tetragonal BaPdAlSi2 (space group I-4m2), substitutional K on the Ba site, 1 in every 5 substituted / TM / density of states within about 0.4 eV of the Fermi energy: 0.294 states/eV per atom
hexagonal Zr5GeSb3 (space group P6_3/mcm), substitutional Si on the Sb site, 1 in every 12 substituted / DFT-HSE06 / density of states within about 0.4 eV of the Fermi energy: 0.373 states/eV per atom
tetragonal BaAuP (space group I-4m2) / DFT-PBEsol / density of states within about 0.4 eV of the Fermi energy: 0.274 states/eV per atom
rhombohedral V3Co2Ga2 (space group R-3m) / DFT-HSE06 / density of states within about 0.4 eV of the Fermi energy: 0.350 states/eV per atom / DOS spin polarization near EF: 13.20 % / maximum atom-resolved spin moment: 1.577 μ_B
tetragonal NbPd2Al (space group P4/mmm) / r²SCAN+SOC (remark: doubtful: the average over energy may be far from the value at the Fermi level itself, and can even change the other way) / density of states within about 0.4 eV of the Fermi energy: 0.584 states/eV per atom
4Hb-TaSe2, substitutional Li on the Ta site (site 1 of 2), 1 in every 12 substituted / SCAN+rVV10 / density of states within about 0.4 eV of the Fermi energy: 0.524 states/eV per atom
cubic V3Ir (space group Fm-3m) / DFT-HSE06 / density of states within about 0.4 eV of the Fermi energy: 0.396 states/eV per atom
Pd3Si4 (space group C2/m) / r²SCAN-L / density of states within about 0.4 eV of the Fermi energy: 0.335 states/eV per atom
tetragonal UPt2In (space group I4/mmm), +2% isotropic strain within the (001) plane / DFT-HSE06 / density of states within about 0.4 eV of the Fermi energy: 0.522 states/eV per atom / maximum atom-resolved spin moment: 1.935 μ_B
rhombohedral CoPt3Se8 (space group R-3m) / r²SCAN+rVV10 / density of states within about 0.4 eV of the Fermi energy: 0.354 states/eV per atom
triclinic MgSc3N (space group P1), neutral Sc-site vacancy (site 1 of 6), periodic cell with 30 atoms / DFT-PBEsol / density of states within about 0.4 eV of the Fermi energy: 0.996 states/eV per atom
tetragonal Sc3CoNiZn (space group I4/mmm) / HISS (remark: doubtful: the cells may be in different spin or electronic states, so their differences needn't come from the stated change) / density of states within about 0.4 eV of the Fermi energy: 0.459 states/eV per atom / mixing energy relative to Sc3Co2Zn and Sc3Ni2Zn in the P4/mmm structure: 205.9 meV/atom
1T-TiS2 / rVV10 / density of states within about 0.4 eV of the Fermi energy: 0.253 states/eV per atom / highest Γ-point phonon frequency of the simulation cell: 348.3 cm-1
V3CrRh20 (space group Fmm2) / r²SCAN+rVV10 / density of states within about 0.4 eV of the Fermi energy: 1.085 states/eV per atom / mixing energy relative to CrRh5 and VRh5 in the P-62m structure: -1.911 meV/atom
D03 Fe3Ge, substitutional Ag on the Fe site (next to 4 Fe and 4 Ge), 8.33% Ag doping / DFT-r2SCAN / density of states within about 0.4 eV of the Fermi energy: 0.642 states/eV per atom / DOS spin polarization near EF: -43.16 % / total spin moment per cell: 27.65 μ_B / maximum atom-resolved spin moment: 2.815 μ_B
SrPdZnGe2 (space group I-4m2), neutral Sr interstitial, 25-atom cell / DFT-r2SCAN / density of states within about 0.4 eV of the Fermi energy: 0.279 states/eV per atom
NbGeSe (space group P4/nmm) / DFT-r2SCAN (remark: doubtful: the cells may differ in a second way, such as a distortion that only some of them made, so their differences needn't come from the stated change) / density of states within about 0.4 eV of the Fermi energy: 0.446 states/eV per atom
Si3CSn2 (space group Cm) / DFT-HSE06 / density of states within about 0.4 eV of the Fermi energy: 0.036 states/eV per atom
Au2CuSn (space group R3m), Zn substituting for Au (11-fold site), 12.5% Zn / DFT (LDA) / density of states within about 0.4 eV of the Fermi energy: 0.337 states/eV per atom
AgCu2TiS4 (space group I-42m), Se substituting for S, 1 in 16 / DFT-r2SCAN / density of states within about 0.4 eV of the Fermi energy: 0.648 states/eV per atom
trigonal ordered ZrTe1.75Se0.25 (space group P3m1) / HSE06+D3(BJ) / density of states within about 0.4 eV of the Fermi energy: 0.151 states/eV per atom
hexagonal TiCo6P4 (space group P-6m2), substitutional S on the P site (6-fold site), 1 in every 12 substituted / DFT-r2SCAN / density of states within about 0.4 eV of the Fermi energy: 0.785 states/eV per atom